## Zn0.375Cd0.625Se/Zn0.6875Cd0.1875Mg0.125Se on InP(001)
HSE06 + spin-orbit coupling results
conduction band offset ΔEc (positive if lower in the first layer): 0.403 eV
valence band offset ΔEv (positive if lower in the second layer): 0.0502 eV
calculated energy gap of the first layer: 1.62 eV
calculated energy gap of the second layer: 2.07 eV

## Al0.4375In0.5625As/GaSb interface, (110) orientation, at the in-plane lattice constant of GaSb
HSE06 + spin-orbit coupling results
conduction band offset ΔEc (positive if lower in the first layer): 0.623 eV
valence band offset ΔEv (positive if lower in the second layer): -0.717 eV
calculated energy gap of the first layer: 0.687 eV
calculated energy gap of the second layer: 0.593 eV

## In0.9375Ga0.0625P/GaAs on GaAs(001)
HSE06 + spin-orbit coupling results
conduction band offset ΔEc (positive if lower in the first layer): 0.150 eV
valence band offset ΔEv (positive if lower in the second layer): -0.300 eV
calculated energy gap of the first layer: 1.45 eV
calculated energy gap of the second layer: 1.30 eV

## GaSb0.8125As0.1875/Ga0.25In0.75As interface, (001) orientation, at the in-plane lattice constant of InP
HSE06 + spin-orbit coupling results
conduction band offset ΔEc (positive if lower in the first layer): -0.787 eV
valence band offset ΔEv (positive if lower in the second layer): 0.605 eV
calculated energy gap of the first layer: 0.630 eV
calculated energy gap of the second layer: 0.448 eV

## Ga0.125In0.875P/CdS interface, (110) orientation, at the in-plane lattice constant of Ga0.125In0.875P
HSE06 + spin-orbit coupling results
remark: this method failed a lab check: barrier for electrons
conduction band offset ΔEc (positive if lower in the first layer): -0.242 eV

## GaSb0.4375As0.5625/ZnTe0.5625S0.4375 interface, (110) orientation, at the in-plane lattice constant of GaSb0.4375As0.5625
HSE06 + spin-orbit coupling results
remark: this method failed a lab check: barrier for electrons
conduction band offset ΔEc (positive if lower in the first layer): 0.322 eV

## Al0.5Ga0.5Sb/AlSb on GaSb(110)
HSE06 + spin-orbit coupling results
conduction band offset ΔEc (positive if lower in the first layer): 0.067 eV
valence band offset ΔEv (positive if lower in the second layer): 0.214 eV
calculated energy gap of the first layer: 1.152 eV
calculated energy gap of the second layer: 1.433 eV

## Cd0.5625Zn0.4375Se/Mg0.3125Cd0.6875S interface, (001) orientation, at the in-plane lattice constant of Zn0.5Cd0.5Se
HSE06 + spin-orbit coupling results
conduction band offset ΔEc (positive if lower in the first layer): 0.220 eV
valence band offset ΔEv (positive if lower in the second layer): 0.732 eV
calculated energy gap of the first layer: 1.68 eV
calculated energy gap of the second layer: 2.64 eV